IrGa2 (space group Fm-3m) | a learned potential, harmonic, at constant volume, without any electrons' part, on a structure that the potential relaxed and DFT didn't | harmonic vibrational heat capacity at T = 298 K using a machine-learning force field (MLFF) 71.7 J/(mol K)
Ta<sub>3</sub>Ir<sub>3</sub>Bi<sub>2</sub> (space group No. 8) | PET-MAD, harmonic, at constant volume, on a structure that the potential relaxed and DFT didn't | harmonic vibrational heat capacity at T = 298 K using a machine-learning force field (MLFF) 194.4 J/(mol K)
Au (space group Fm-3m) | a learned potential, harmonic, at constant volume, on a structure that the potential relaxed and DFT didn't | harmonic vibrational heat capacity at T = 298 K using a machine-learning force field (MLFF) 24.4 J/(mol K); vs measured: heat capacity = 25.4 J/(mol K) (fcc)
K<sub>3</sub>Pt<sub>4</sub>In<sub>4</sub> (space group No. 217) | a learned potential, harmonic, at constant volume, without any electrons' part, on a structure that the potential relaxed and DFT didn't | harmonic vibrational heat capacity at T = 298 K using a machine-learning force field (MLFF) 267 J/(mol K)
LuYO2(O2) (space group Cm) | a learned potential, harmonic, at constant volume, on a structure that the potential relaxed and DFT didn't | harmonic vibrational heat capacity at T = 298 K using a machine-learning force field (MLFF) 115.8 J/(mol K)
CaGaSb<sub>2</sub> (space group No. 26) | PET-MAD, harmonic, at constant volume, on a structure that the potential relaxed and DFT didn't | harmonic vibrational heat capacity at T = 298 K using a machine-learning force field (MLFF) 96.0 J/(mol K)
La<sub>2</sub>IrO<sub>6</sub> (space group No. 19) | a learned potential, harmonic, at constant volume, without any electrons' part, on a structure that the potential relaxed and DFT didn't | harmonic vibrational heat capacity at T = 298 K using a machine-learning force field (MLFF) 177.3 J/(mol K)
Nb<sub>4</sub>Si (space group No. 125) | PET-MAD, harmonic, at constant volume, on a structure that the potential relaxed and DFT didn't | harmonic vibrational heat capacity at T = 298 K using a machine-learning force field (MLFF) 115.0 J/(mol K)
CuGa<sub>3</sub>O<sub>5</sub> (space group No. 11) | PET-MAD, harmonic, at constant volume, on a structure that the potential relaxed and DFT didn't | harmonic vibrational heat capacity at T = 298 K using a machine-learning force field (MLFF) 169.2 J/(mol K)
MgPtMoO<sub>6</sub> (space group No. 141) | PET-MAD, harmonic, at constant volume, on a structure that the potential relaxed and DFT didn't | harmonic vibrational heat capacity at T = 298 K using a machine-learning force field (MLFF) 165.6 J/(mol K)
ZrRuP2 (space group Pbcn) | PET-MAD, harmonic, at constant volume, on a structure that the potential relaxed and DFT didn't | harmonic vibrational heat capacity at T = 298 K using a machine-learning force field (MLFF) 88.4 J/(mol K)
Ir<sub>3</sub>Pt<sub>2</sub>P<sub>2</sub> (space group No. 166) | PET-MAD, harmonic, at constant volume, on a structure that the potential relaxed and DFT didn't | harmonic vibrational heat capacity at T = 298 K using a machine-learning force field (MLFF) 159.6 J/(mol K)